DFT results

compound & space group & system & method & remark & result & observed \\
\hline
Co$_3$Mg$_2$O$_8$(011) slab & P$\bar{1}$ & outermost layer O, subsurface O and MgCo & r2SCAN+U & - & surface energy 1.32 J/m2 & - \\
Ni$_2$PdW & I$\bar{4}$m2 & - & DFT-HSE06 & - & density of states within about 0.2 eV of the Fermi level 0.474 states/eV per atom; mean Fermi velocity 4.547 10⁵ m/s & - \\
GaMgF$_5$ & C222$_1$ & - & DFT-r2SCAN & - & highest phonon frequency 664 cm-1; highest longitudinal phonon frequency at gamma 664 cm-1; mean phonon frequency 319 cm-1; Debye temperature of the mean phonon frequency 613 K; widest phonon gap 0 cm-1; zero point energy 59.4 meV/atom & - \\
non-crystalline 78HfO$_2$-12.1ZrO$_2$-5.5Lu$_2$O$_3$-4.4Al$_2$O$_3$ (mol%) & - & - & r2SCAN+rVV10 & a learned potential made the glass & density 8.48 g/cm³ & - \\
Zn$_2$Mg$_2$OTe$_3$ & Cm & - & DFT-PBEsol & - & lowest optical phonon at the zone centre (negative if imaginary) -154.5 cm⁻¹ & - \\
monoclinic HfO2 & P21/c & S on O's site next to interstitial Cu & DFT-HSE06 & the host may rearrange around S_O–Cu_i(+8); S_O–Cu_i(+8) may not be converged; the host may rearrange around S_O(+6); S_O(+6) may not be converged; a level of S_O–Cu_i may be missing & binding energy (positive if they attract) (S_O(+6) + Cu_i(+2) → S_O–Cu_i(+8)) -2.25 eV & - \\
Fe$_3$Cr$_2$TiP$_6$O$_{24}$ & P1 & - & r2SCAN+U & - & magnetisation 0.054 T & - \\
AlGaB$_2$N$_4$ & R3m & -1% biaxial strain in the (0001) plane & DFT-HSE06 & - & calculated band gap 3.89 eV & - \\
Mo2FeCoIr4 & Pmmm & 1 + 1 superlattice & DFT-HSE06 & - & volume 13.3 Å³/atom & - \\
Sr$_3$Se$_2$S & P$\bar{3}$m1 & hole carriers & r2SCAN+SOC & - & Seebeck coefficient at 600 K (doping 1e+18 per cm³) 602 μV/K; Seebeck coefficient at 600 K (doping 1e+19 per cm³) 406 μV/K; Seebeck coefficient at 600 K (doping 1e+20 per cm³) 218 μV/K; Seebeck coefficient at 600 K (doping 1e+21 per cm³) 76 μV/K & - \\
Co$_5$HoP$_3$ & Pnma & - & DFT-r2SCAN & - & energy of formation -0.79 eV/atom & - \\
BaCaMgBi2 & Cmc21 & - & HSE06+SOC & - & undoped conductivity over relaxation time (a, 300 K) 0.11 ×10¹⁸ per Ω m s; undoped conductivity over relaxation time (a, 600 K) 0.92 ×10¹⁸ per Ω m s; undoped conductivity over relaxation time (a, 900 K) 2.5 ×10¹⁸ per Ω m s; undoped conductivity over relaxation time (b, 600 K) 0.36 ×10¹⁸ per Ω m s; undoped conductivity over relaxation time (b, 900 K) 0.92 ×10¹⁸ per Ω m s & - \\
GaSbO$_4$ & Cmmm & - & DFT-r2SCAN & - & mean electron mass 0.25 m_e & - \\
Cu4AuZn5 & P4/mmm & - & DFT-r2SCAN & - & absorption of a small sphere in water (400 to 700 nm) 24 μm²/μm³; absorption of a small sphere in water (700 to 1350 nm) 0.65 μm²/μm³ & - \\
M-NbDyO$_4$ & - & - & DFT-r2SCAN & - & rms displacement at 298 K (O, a) 0.083 Å; rms displacement at 298 K (O, b) 0.080 Å; rms displacement at 298 K (O, c) 0.083 Å & - \\
P63/mmc AuSn(10-10) on I-42d AgAlSe2(110) & - & - & r2SCAN+rVV10 & - & shortest distance across 2.46 Å; interface dipole -0.583 eV & - \\
AlGaS$_3$ & Cmc2$_1$ & at 600 K & r2SCAN+rVV10 & - & median speed (heat carriers along the best direction) 2.5 km/s; median lifetime (heat carriers along the best direction) 4.6 ps & - \\
ScAsS$_3$ & Pnma & Se on the As site (SeAs) & r2SCAN+rVV10 with HSE06 band edges & - & unpaired electrons (charge +1) 0.00; unpaired electrons (charge 0) 1; unpaired electrons (charge -1) 0.00 & - \\
Ca$_{0.5}$Pb$_{0.5}$TiO$_3$/KTa$_{0.25}$Sb$_{0.75}$O$_3$ interface grown on KTa$_{0.25}$Sb$_{0.75}$O$_3$(001) & - & - & a dielectric-dependent hybrid+SOC & - & hole barrier from the first layer into the second 1.787 eV; calculated first layer's gap 2.334 eV; calculated second layer's gap 3.131 eV & - \\
B4 MgSe & - & - & HSE06+D3 & - & energy of formation -1.41 eV/atom & MgSe (phase not stated): formation enthalpy = -65.2 kcal/mol (298 K) \\
GaPtTi$_2$ & P4/mmm & - & DFT-r2SCAN & - & resistivity times mean free path along worst axis 17.8 ×10⁻¹⁶ Ω m² & - \\
Sc2GaTiO6 & P-31c & - & r2SCAN+U & - & density 3.95 g/cm³; energy above competing phases 38 meV/atom & - \\
CuCs$_2$Cl$_4$ & Pnma & - & HSEsol & - & calculated band gap 2.49 eV & - \\
Ba$_2$GeSb$_4$S$_{10}$ & P4$_2$/mbc & K on the Ba site (KBa) & r2SCAN+rVV10 with HSE06 band edges & - & transition level above valence band (+1/-1) 0.22 eV; transition level below conduction band (+1/-1) 1.64 eV & - \\
HfNF & R$\bar{3}$m & - & DFT-PBEsol & - & static permittivity 21.3 & - \\
Pt$_3$AgMgSi & R3m & - & DFT-r2SCAN & - & volume 16.0 Å³/atom & - \\
LaAg3S3 & R-3 & - & DFT-r2SCAN & - & highest phonon frequency 292 cm-1; highest longitudinal phonon frequency at gamma 289 cm-1; mean phonon frequency 136 cm-1; Debye temperature of the mean phonon frequency 260 K; widest phonon gap 33 cm-1; zero point energy 25.2 meV/atom & - \\
Pd$_9$TiHf$_2$ & P4/mmm & - & DFT-r2SCAN & - & nearest neighbours (Pd–Pd) 2.76 Å; nearest neighbours (Ti–Pd) 2.76 Å; nearest neighbours (Hf–Pd) 2.80 Å & - \\
AlSc$_6$Sb$_2$ & P$\bar{6}$2m & - & DFT-r2SCAN & - & magnetisation 0.32 T; spin polarisation at Fermi level -52 % & - \\
IrFe$_3$Ba$_2$As$_4$ & P4/nmm & - & DFT-r2SCAN & - & largest atomic moment 2.91 μB; magnetisation 0.00 T; size of the spin polarisation at Fermi level 0.00 %; lead of parallel spins over the best other order -255 meV per magnetic atom & - \\
BeZn$_3$S$_4$(001) slab & I$\bar{4}$2m & outermost layer half a layer of Zn, subsurface 2 S, from the bulk band edges & DFT-HSE06 & - & surface ionization energy 6.18 eV & - \\
BaCdB2O5 & C2 & - & DFT-r2SCAN & - & hole mass (at 12° from [10−1]) 2.2 m_e; hole mass (along b) 3.4 m_e; hole mass (at 17° from [101]) 7.9 m_e & - \\